First-principles data

We ran PBE on LuSeTeTl [R3m] and found that its cell volume (hexagonal axes, Z = 3) is 376.1 Å³ and its volume per atom is 31.34 Å³.
We ran r2SCAN on Cu6GeS9Si2 [Cc] and found that its cell volume is 1274 Å³ and its number of atoms in the cell is 72.
We ran r2SCAN on AgP2O6 [P2/m] and found that its cell volume (18 atoms) is 280.3 Å³.
When Au2Se [P-3m1] is calculated with r2SCAN, the cell volume is 60.35 Å³ and the number of formula units Z is 1.
When KLi2RbTe4Zr [P2] is calculated with HSE06, the cell volume (Z = 1) is 323.6 Å³.
When tellurium disulfide (TeS2) [P-3m1] is calculated with HSE06+D3, the cell volume is 68.58 Å³ and the number of atoms in the cell is 3.
When tin(IV) oxide (SnO2) [C2/c] is calculated with optB88-vdW, the cell volume is 400.1 Å³ and the number of atoms in the cell is 24.
When HfNb2Sn2Zr [I4mm] is calculated with PBEsol, the cell volume is 245.7 Å³ and the number of formula units Z is 2.
When GaPt3 [Fmmm] is calculated with HSE06, the cell volume (16 atoms) is 240.3 Å³.
When Mn2Al2Sn3Si2 [Immm] is calculated with r2SCAN, the cell volume (Z = 2) is 308.5 Å³.
We ran r2SCAN+rVV10 on C10H6N4O5Zn [P-1] and found that its cell volume (52 atoms) is 477.4 Å³.
We ran rVV10 on rutile iron difluoride and found that its cell volume is 74.10 Å³ and its number of formula units Z is 2.